NiCo<sub>2</sub>IrSe<sub>8</sub> [P2/m] by r2SCAN → sizes of spin moments (with spin-orbit coupling, Ni) 1.12 μB, sizes of spin moments (with spin-orbit coupling, Co) 1.42 μB, net spin moment (with spin-orbit coupling) 1.21 μB per formula unit
CdZnS2 [R3m] by r2SCAN → lattice constant a 3.968 Å, lattice constant c 19.71 Å, density 4.484 g/cm³, mean distance to the nearest neighbour 2.385 Å, shortest distance from Zn to its first shell of neighbours 2.319 Å, longest distance from Zn to its first shell of neighbours 2.398 Å
TaSi<sub>3</sub>C<sub>4</sub> [R3m] by HSE06 → volume 11.3 Å³/atom
ZnAl<sub>2</sub>S<sub>4</sub> [Pm] by r2SCAN → field gradient Vzz (Zn) 3.84 ×10²¹ V/m², field gradient's asymmetry (Zn) 0.44, quadrupole coupling size (Zn) 11.3 MHz, highest NQR line (Zn) 3.29 MHz
Th2OsSi3 [Fmmm] by r2SCAN → states at the Fermi level per eV per atom of its element (Th 6d) 0.70, states at the Fermi level per eV per atom of its element (Th 5f) 0.20, states at the Fermi level per eV per atom of its element (Os 5d) 0.47, states at the Fermi level per eV per atom of its element (Si 3p) 0.18
LiYb<sub>2</sub>OsO<sub>6</sub> [P2<sub>1</sub>/c] by r2SCAN → mean Bader basin volume (Li) 2.9 Å³, mean Bader basin volume (Yb) 12.1 Å³, mean Bader basin volume (Os) 10.2 Å³, mean Bader basin volume (O) 12.3 Å³
tetragonal Mo<sub>5</sub>Si<sub>3</sub> [I4/mcm] by r2SCAN → reflectance (450 nm) 57 %, reflectance (550 nm) 52 %, reflectance (633 nm) 55 %, reflectance (650 nm) 55 %
ZrNiIn2 [Cmcm] by r2SCAN → wavelength (dip in reflectance) 390 nm, reflectance (dip in reflectance) 43 %
2H-AgAlO<sub>2</sub>, Si incorporated on the Al sublattice (SiAl) by HSE06 (remark: further charges may be stable) → transition level above valence band (+1/0) 2.77 eV, transition level below conduction band (+1/0) 0.07 eV
LaCo<sub>5</sub>Ga<sub>7</sub> [Imm2] by r2SCAN → nearest neighbours (Co–Co) 2.45 Å, nearest neighbours (Co–Ga) 2.49 Å, nearest neighbours (Ga–Ga) 2.62 Å, nearest neighbours (La–Ga) 2.98 Å
Nb5WMo6 [Immm] by r2SCAN → unscreened plasma energy of free electrons 7.75 eV, least unscreened plasma energy over polarisations 7.48 eV, lowest plasmon 11.01 eV, plasmonic quality −ε1/ε2 at 633 nm 0.16, sunlight absorbed by an opaque piece 33 %, daylight through a 10 nm film 20 %
Y2Pd5Cu5 [Pmmm] by r2SCAN → mean interband ε2 from 800 to 2500 nm 46
CsH2PO4 [P21], holes by HSE06 with spin–orbit coupling (remark: The holes are so heavy that they may hop rather than move in bands, which the calculation assumes) → Seebeck coefficient at 900 K (doping 1e+18 per cm³) 818 μV/K, Seebeck coefficient at 900 K (doping 1e+19 per cm³) 619 μV/K, Seebeck coefficient at 900 K (doping 1e+20 per cm³) 420 μV/K, Seebeck coefficient at 900 K (doping 1e+21 per cm³) 219 μV/K
Sm<sub>3</sub>OsO<sub>7</sub> [Cmcm] by HSE06 (remark: 4f levels left out) → theoretical band gap 2.50 eV
SrSc<sub>4</sub>Ni<sub>5</sub> [P4/mmm] by r2SCAN → electrons per atom (filled shells, Sc 3d) 2.0, band centre from the Fermi level (filled shells, Sc 3d) -2.11 eV, electrons per atom (filled shells, Ni 3d) 8.9, band centre from the Fermi level (filled shells, Ni 3d) -1.90 eV
C<sub>16</sub>H<sub>30</sub>CrO<sub>4</sub>P<sub>2</sub> [P-1] by r2SCAN+rVV10 → field gradient Vzz (Cr) 4.25 ×10²¹ V/m², field gradient's asymmetry (Cr) 0.06, quadrupole coupling size (Cr) 15.4 MHz, highest NQR line (Cr) 7.71 MHz, field gradient Vzz (P) -7.04 ×10²¹ V/m², field gradient's asymmetry (P) 0.05